compound  space group  theory  result
BaAu5  F-43m  DFT (r2SCAN)  cell volume V (Z = 4) 517.3 Å³; volume per atom 21.55 Å³
Mg2ZrO4  P4_122  hybrid DFT (HSE06)  unit-cell volume (28 atoms) 329.3 Å³
cobalt phosphorus trisulfide  C2/m  r²SCAN+D4  unit cell volume 379.8 Å³; number of atoms in the cell 20; volume per atom 18.99 Å³
CdTeMoO6  P-421m  r²SCAN+D3(BJ)-ATM  unit cell volume (18 atoms) 251.2 Å³
TlZr2AsSe2  R3m  r²SCAN+rVV10  unit cell volume (hexagonal axes, Z = 3) 426.6 Å³
Sr2IrH5  I4mm  DFT (PBEsol)  unit cell volume (Z = 2) 216.3 Å³; volume per atom 13.52 Å³
Na2In3Br2Cl3  Cm  DFT (r2SCAN)  unit cell volume (20 atoms) 593.7 Å³
Sn2NF4Cl  Pmmm  DFT (PBE)  unit cell volume (8 atoms) 171.5 Å³; volume per atom 21.44 Å³
Zr2CSb  P6_3/mmc  DFT (PBEsol)  unit-cell volume (8 atoms) 139.9 Å³
AlBN2  P3m1  DFT (PBE)  unit cell volume 33.65 Å³; number of formula units Z 1
scheelite-type yttrium chromate(V)  -  PBE+U  unit-cell volume 288.5 Å³; number of formula units Z 4
Ga3PAs2  Imm2  PET-MAD-S 1.6 (machine-learned potential)  cell volume V 263.1 Å³; number of formula units Z 2; volume per atom 21.92 Å³
MoPt3  I4/mmm  DFT (r2SCAN)  unit cell volume 121.3 Å³; number of atoms in the cell 8; volume per atom 15.16 Å³
LaPtSnSi  Cmcm  optB88-vdW  cell volume V (Z = 4) 373.6 Å³
RuGe  Pm-3m  DFT-LDA  unit cell volume 26.55 Å³; number of atoms in the cell 2; volume per atom 13.27 Å³
Ba2LaTaO6  Amm2  DFT (PBE)  volume of the unit cell 368.2 Å³; number of atoms in the cell 20